Simulation summary

r2SCAN+U run on CoYF6 (space group C2) finished: hole mass (along b) = 7.2 m_e, hole mass (along a) = 11 m_e
r2SCAN meta-GGA run on BiKO2 (space group C2/c), (010)-oriented surface, against: water finished: surface semilocal ionisation energy = 3.94 eV, surface semilocal electron affinity = 1.79 eV
r2SCAN meta-GGA run on Hf2GaO4 (space group Pc) finished: magnetic moment = 0.00 μB/atom
r2SCAN with spin–orbit coupling run on MnCuO2 (space group C2/m) finished: magnetic anisotropy constant = 2.03 MJ/m³, magnetic anisotropy energy = 0.59 meV per magnetic atom
r2SCAN with spin–orbit coupling run on Bi2Te3-type In2Te3 (remark: The undoped crystal's own electrons and holes change the coefficient by 10 μV/K or more up to 10²¹ per cm³ at 300 K, up to 10²¹ at 600 K and up to 10²¹ at 900 K, and the second set's often at heavier doping and lower temperature too. Those values hang on the overlap, and on giving electrons and holes the same relaxation time. r2SCAN can close a real gap. HSE06 gives these bands no gap) finished: undoped Seebeck coefficient (300 K) = 4 μV/K, undoped Seebeck coefficient (600 K) = 5 μV/K, undoped Seebeck coefficient (900 K) = 2 μV/K
r2SCAN+U run on RhNiNa4O6 (space group C2) finished: field gradient Vzz (Ni) = 0.77 ×10²¹ V/m², field gradient's asymmetry (Ni) = 0.95, quadrupole coupling size (Ni) = 3.00 MHz, highest NQR line (Ni) = 1.71 MHz, field gradient Vzz (Rh) = 7.64 ×10²¹ V/m², field gradient's asymmetry (Rh) = 0.15
rVV10 run on V3S2 (space group I4/mmm) finished: volume = 15.2 Å³/atom
HSE06 hybrid DFT run on L12 Al3Sc (space group Pm-3m), Sc 2p3/2 core level finished: binding energy from the Fermi level = 397.82 eV